Q: What does r²SCAN give for tetragonal FeMo₄V₅ (P4/mmm) (remark: metallic, and in good metals electrons carry most of the heat)?
A: The Pugh's ductility index (B/G) is 2.77, the speed of sound (longitudinal) is 6.17 km s⁻¹, the S-wave velocity VS is 3.04 km s⁻¹, the average sound velocity is 3.42 km s⁻¹, the Debye temperature θD is 422 K and the minimum phonon thermal conductivity is 1.2 W m⁻¹ K⁻¹.

Task: estimate the vdW-DF3-opt1 result for the tetragonal Ba₃Sr₄ (101) surface (I4/mmm) (9.5 Å thick film).
Answer: E_vac − EF 2.56 eV

Q: What does r²SCAN give for Li2Pt3 (P63/mmc)?
A: The D_calc is 14.16 g/cc, the E_compound − E_competing phases is 75 meV atom⁻¹, the cohesive energy is 4.55 eV per atom and the DOS(EF) is 0.31 per eV per atom.

Q: What does r²SCAN give for monoclinic AlO₄W (C2/m)?
A: The E_f is -2.71 eV per atom.

Q: What does HSE06+SOC give for holes in CaMg3(CO3)4 (R32) (remark: The holes are so heavy that they may hop rather than move in bands, which the calculation assumes)?
A: The Seebeck coefficient (1e+18 cm⁻³ doping, 300 K) is 792 uV/K, the Seebeck coefficient (1e+19 cm⁻³ doping, 300 K) is 593 uV/K, the Seebeck coefficient (1e+20 cm⁻³ doping, 300 K) is 394 uV/K and the Seebeck coefficient (1e+21 cm⁻³ doping, 300 K) is 188 uV/K.

Q: What does r²SCAN give for rhombohedral PbZrO₃ (lead zirconate) (R-3c)?
A: The average atomic basin volume of lead from Bader analysis is 20.4 Å³, the average atomic basin volume of zirconium from Bader analysis is 9.9 Å³ and the average atomic basin volume of oxygen from Bader analysis is 13.5 Å³.

Task: estimate the HSE06+SOC result for hole carriers in cubic PoYb (Fm-3m).
Answer: Seebeck coefficient (1e+18 cm⁻³ doping, 600 K) 324 uV/K and Seebeck coefficient (1e+19 cm⁻³ doping, 600 K) 280 uV/K

Q: What does r2SCAN+rVV10 shifted to the HSE06 gap give for tetragonal F₃OSb (P4₂/mnm)?
A: The index of refraction at 589 nm for light polarized perpendicular to the c-axis is 1.60 and the index of refraction along c at a wavelength of 589 nm is 1.67.

Task: estimate the r²SCAN result for LaVNiP2 (I-4m2).
Answer: E_f -1.12 eV per atom

Q: What does r2SCAN+SOC give for electrons in MnP4 (Cc) (remark: The undoped crystal's own electrons and holes change the coefficient by 10 μV/K or more up to 10¹⁸ per cm³ at 600 K and up to 10²⁰ at 900 K, and the second set's often at heavier doping and lower temperature too. Those values, of which some even have their sign reversed, hang on the gap, and on giving electrons and holes the same relaxation time. r2SCAN usually makes a gap too narrow. HSE06 gives these bands a gap of 1.70 eV)?
A: The Seebeck coefficient (1e+18 cm⁻³ doping, 600 K) is -490 uV/K, the Seebeck coefficient (1e+19 cm⁻³ doping, 600 K) is -565 uV/K, the Seebeck coefficient (1e+20 cm⁻³ doping, 600 K) is -370 uV/K and the Seebeck coefficient (1e+21 cm⁻³ doping, 600 K) is -168 uV/K.

Task: estimate the PBEsol result for Sr3ZnN (Pm-3m).
Answer: bulk elastic modulus 39 GPa

Task: estimate the LDA result for orthorhombic Br₃ClCs₂Hg (Immm).
Answer: mean atomic volume 35.4 Å³ per atom

Task: estimate the r²SCAN result for a dilute Al impurity in orthorhombic Pd₃Te₂ (Cmcm) (remark: it replaces Te; with a chemical potential of -0.46 eV for the replaced atom).
Answer: solution energy referenced to the solute's elemental chemical potential -1.41 eV

Task: estimate the r²SCAN result for cubic Cu₄InSc (F-43m).
Answer: wavenumber of the lowest-lying optical phonon at the Brillouin zone centre (negative if imaginary) 108.4 cm^-1

Task: estimate the PET-OMAD-S (machine-learned potential) result for orthorhombic Cd₄MgS₄Te (Imm2).
Answer: bulk elastic modulus 55 GPa

Task: estimate the r2SCAN+U result for SrCo3(PO4)3 (Imma).
Answer: Sr RMS displacement per axis at 298 K 0.089 Å, Co RMS displacement per axis at 298 K 0.072 Å, P RMS displacement per axis at 298 K 0.064 Å and O RMS displacement per axis at 298 K 0.083 Å

Task: estimate the r2SCAN+rVV10 result for triclinic C₈H₂₀NiO₈ (P-1).
Answer: elastic modulus c11 43.8 GPa, elastic modulus c12 22.8 GPa, elastic modulus c13 24.4 GPa, elastic modulus c22 50.8 GPa, elastic modulus c23 32.0 GPa and elastic modulus c33 54.6 GPa

Task: estimate the r²SCAN result for the K impurity in Ag at T = 900 K.
Answer: grain boundary segregation free energy -0.762 eV, lowest site segregation energy ΔE_seg -0.980 eV and solute-induced volume change ΔV per solute atom 15.1 Å³

Task: estimate the r2SCAN+rVV10 result for Ba2LaGeS5 (Cmc21).
Answer: Fermi-level density of states 0.039 per eV per atom

Task: estimate the rVV10 result for monoclinic ordered InTe₀.₅Se₀.₅ (Cm) (+1% uniaxial strain parallel to [010]) (remark: doubtful: it relaxed to a cell whose proportions differ from the given one's by over 8%).
Answer: wavenumber of the lowest-lying optical phonon at the Brillouin zone centre (negative if imaginary) 47.57 cm^-1

Q: What does r²SCAN give for tetragonal FeNi₈ (I4/mmm)?
A: The E_f is -0.06 eV per atom.

Q: What does r2SCAN+rVV10 give for triclinic C₁₄H₁₉N₇ (P-1)?
A: The density-of-states mass of conduction electrons is 6.2 m_e, the conduction band effective density of states Nc at 300 K is 3.9e+20 cm^-3, the spacing of the two lowest CBs is 0.02 eV, the effective hole mass is 12 m_e, the mh* (DOS) is 7.4 m_e and the effective density of states in the valence band at 300 K is 5e+20 cm^-3.

Q: What does r2SCAN+rVV10 give for Bi2PtO6 (P321)?
A: The magnetic moment per atom is 0.00 μB per atom.

Q: What does r²SCAN give for the orthorhombic ordered Mg₀.₅Zn₀.₅Se (010) surface (Pmc2₁) (14.2 Å thick film)?
A: The surface electron affinity (EA) is 3.46 eV.

Task: estimate the r2SCAN+rVV10 result for AsSeI (P21/c).
Answer: As 4s orbital occupancy per atom 1.9, occupied As 4s band center relative to the valence band maximum -10.15 eV, As 4p orbital occupancy per atom 2.8, Se 4p orbital occupancy per atom 4.2, occupied Se 4p band center relative to the valence band maximum -2.60 eV and I 5p orbital occupancy per atom 5.2

Task: estimate the r²SCAN result for monoclinic Ta₃Ti₂W₂ (C2/m).
Answer: ħω_p 4.81 eV, root mean square (RMS) electron velocity on the Fermi surface 3.62 ×10⁵ m/s, ρ0λ product 8.26 ×10⁻¹⁶ Ω m², smallest intraband plasma frequency 3.64 eV, largest intraband plasma frequency 5.86 eV and best-axis ρλ 5.56 ×10⁻¹⁶ Ω m²

Task: estimate the HSE06 result for the v(O)–Sr(Zr) pair in monoclinic zirconia (remark: at or just beyond a band edge in HSE06).
Answer: (−3/−2) CTL above the VBM 5.25 eV and (−3/−2) CTL below the CBM -0.05 eV

Q: What does r2SCAN+U give for monoclinic Ge₂MgNiO₆ (C2/c)?
A: The average Mg vibrational frequency ωav is 310 cm^-1, the average Ni vibrational frequency ωav is 219 cm^-1, the average Ge vibrational frequency ωav is 303 cm^-1 and the average O vibrational frequency ωav is 480 cm^-1.

Q: What does r2SCAN+rVV10 with HSE06 band edges give for the cubic Cu₃VS₄ (100)/TiO₂ (112) (I4₁/amd) heterojunction?
A: The ΔEv (Cu₃VS₄ relative to TiO₂) is 2.61 eV and the ΔEc (Cu₃VS₄ relative to TiO₂) is 1.02 eV.

Task: estimate the r2SCAN+SOC result for hole carriers in orthorhombic O₇Si₂SrTi (Cmcm).
Answer: Seebeck coefficient (1e+18 cm⁻³ doping, 900 K) 752 uV/K, Seebeck coefficient (1e+19 cm⁻³ doping, 900 K) 553 uV/K, Seebeck coefficient (1e+20 cm⁻³ doping, 900 K) 355 uV/K and Seebeck coefficient (1e+21 cm⁻³ doping, 900 K) 158 uV/K

Q: What does HSE06 give for Pb(Ir) in orthorhombic Ir₂S₃ (iridium(III) sulfide) (Pbcn) (1/16 substitution)?
A: The theoretical widest band gap in the vicinity of the Fermi level is 1.096 eV and the theoretical HOMO-LUMO gap is 0.000 eV.

Task: estimate the HSE06 result for monoclinic HfSi₆TaZr (P2) (at the lattice parameters of HfTaVSi₆).
Answer: theoretical band-gap energy 0.00 eV